crystal; space group; theory; remark; magnetic moment per formula unit [μB]
monoclinic CrSeI; P2₁/m; r2SCAN+rVV10; another spin order may be lower; 3.0
monoclinic Li₅RhO₄; C2/m; TPSS; other calculations of this phase find no net moment; 2.0
hexagonal CaNi₃ZnIn; P-62m; r2SCAN; -; 0.00
rhombohedral Bi₂ZrSnS₆; R-3m; r2SCAN+rVV10; -; 0.00
monoclinic LaHgGaTiO₆; Pc; r2SCANh; -; 0.00
monoclinic HfO(NO₃)₂; P2₁; r2SCAN+rVV10; -; 0.00
Sc3Se4; I4/mmm; r2SCAN; -; 0.00
monoclinic AlBSe₃; Cc; r2SCAN+rVV10; -; 0.00
cubic MnFePt₆; Fm-3m; PBEsol; another spin order may be lower; 8.63
Pd6InBi11; Pmm2; r2SCAN; -; 0.00
trigonal Ba₃NiTa₂O₉; P-3m1; PBEsol; in its own antiferromagnetic order; 0.00
orthorhombic BaCr₂Ta₂O₉; Cmc2₁; PBE+U; another spin order may be lower; 6.01
SrPbTi2S6; P21/m; r2SCAN; -; 0.00
trigonal La₃MgAl₂O₉; P-3m1; r2SCAN; -; 1.00
Nb2C; R-3m; r2SCAN; -; 0.00
orthorhombic Ho₂PdO₄; Cmce; r2SCAN; 4f moments left out; 0.00
monoclinic K₂PbNpCl₈; P2/m; r2SCAN+U; -; 3.0
tetragonal YInAl₂; P4/mmm; PBE; -; 0.00
tetragonal Sr₂SnRuO₆; I4/m; PBE; another spin order may be lower; 2.0
hexagonal ZrBe₂P₂; P6₃/mmc; r2SCAN; -; 0.00
monoclinic Rb₄Zr₆SbTe₁₁; Pm; r2SCAN; -; 0.00
rhombohedral Cs₄CaPu₃O₁₂; R-3; r2SCAN+U; -; 6.0
hexagonal Zr₉Cr₄Ni; P6₃/mmc; PBE; another spin order may be lower; 0.53
orthorhombic Cs₂TlNbTe₄; Fddd; r2SCAN+rVV10; -; 0.00
hexagonal LiCo₆N₄; P-6m2; PBEsol; another spin order may be lower; 0.59
triclinic Cu₂Ti₂O₅; P-1; r2SCAN; -; 0.00
rhombohedral CrAlF₆; R-3; PBEsol+SOC; -; 3.00
Cr23C6; Fm-3m; BEEF-vdW; -; 0.00
Zr2CuAl5; Pbam; r2SCAN; -; 0.00
EuCoO₃ perovskite; -; r2SCAN; -; 6.0
rhombohedral Cs₂CaHgF₆; R3; r2SCAN; -; 0.00
tetragonal MnAl₂Ga; P4₂/mnm; PBEsol+SOC; other calculations of this phase find no net moment; 0.99